First-principles data

| Compound | Symmetry | Functional | Result | measured |
|---|---|---|---|---|
| hexagonal SrHgRuO₅ | P6₃/m | r²SCAN | energy above hull 0.0 meV/atom; cohesive energy 4.34 eV/atom; density 6.69 g/cm³; formation energy with spin-orbit coupling -1.493 eV/atom | - |
| orthorhombic LaTlGeSe$_{4}$ | Pbca | r2SCAN+rVV10 | energy above hull 0.0 meV/atom; cohesive energy 4.20 eV/atom; density 6.18 g/cm³; formation energy with spin-orbit coupling -1.111 eV/atom | - |
| orthorhombic MgCaSb$_{2}$ | Pnma | r2SCAN+rVV10 | energy above hull 43 meV/atom; cohesive energy 3.19 eV/atom; density 4.64 g/cm³; formation energy with spin-orbit coupling -0.781 eV/atom | - |
| C38H32Cl4Si2 | P-1 | r2SCAN+rVV10 | energy above hull 235 meV/atom; cohesive energy 5.04 eV/atom; density 1.38 g/cm³ | - |
| triclinic YAsS$_{4}$ | P$\bar{1}$ | r2SCAN+rVV10 | energy above hull 67 meV/atom; cohesive energy 4.31 eV/atom; density 3.30 g/cm³ | - |
| monoclinic PbNaCsS$_{2}$ | C2/m | r2SCAN+rVV10 | energy above hull 46 meV/atom; cohesive energy 3.25 eV/atom; density 4.25 g/cm³; formation energy with spin-orbit coupling -0.979 eV/atom | - |
| rhombohedral Pa$_{3}$Rb$_{5}$Te$_{8}$ | R$\bar{3}$m | r2SCAN+rVV10 | energy above hull 40 meV/atom; cohesive energy 3.99 eV/atom; density 5.55 g/cm³; formation energy with spin-orbit coupling -1.185 eV/atom | - |
| monoclinic Pb$_{2}$SiO$_{4}$ | C2/c | r²SCAN | energy above hull 0.0 meV/atom; cohesive energy 5.15 eV/atom; density 7.46 g/cm³; formation energy with spin-orbit coupling -1.975 eV/atom | Pb2SiO4 (P2/m): density = 7600 kg/m³; Pb2SiO4 (phase not stated): formation enthalpy = -1363.1 kJ/mol (298 K) |
| monoclinic BaP$_{2}$ | P2$_{1}$/c | r2SCAN+rVV10 | energy above hull 0.0 meV/atom; cohesive energy 4.12 eV/atom; density 4.14 g/cm³ | - |
| AgBi2SbO6 | R3 | r²SCAN | energy above hull 71 meV/atom; cohesive energy 3.89 eV/atom; density 8.40 g/cm³; formation energy with spin-orbit coupling -1.089 eV/atom | - |
| monoclinic V$_{2}$ScCsS$_{7}$ | C2 | r2SCAN+rVV10 | energy above hull 67 meV/atom; cohesive energy 4.59 eV/atom; density 2.93 g/cm³ | - |
| TlScSe4 | P4/nbm | r2SCAN+rVV10 | energy above hull 38 meV/atom; cohesive energy 3.83 eV/atom; density 6.33 g/cm³; formation energy with spin-orbit coupling -0.907 eV/atom | - |
| tetragonal Cu$_{2}$GdLa$_{3}$O$_{8}$ | P4mm | r²SCAN | energy above hull 6 meV/atom; cohesive energy 6.18 eV/atom; density 7.05 g/cm³ | - |
| rhombohedral PuCaBr$_{6}$ | R$\bar{3}$ | r2SCAN+U | energy above hull 23 meV/atom; density 4.62 g/cm³ | - |
| trigonal InGeIrO$_{6}$ | P$\bar{3}$1c | r²SCAN | energy above hull 37 meV/atom; cohesive energy 4.79 eV/atom; density 7.88 g/cm³; formation energy with spin-orbit coupling -1.420 eV/atom | - |
| monoclinic PdNa$_{4}$GeO$_{6}$ | C2 | r²SCAN | energy above hull 19 meV/atom; cohesive energy 4.03 eV/atom; density 4.74 g/cm³ | - |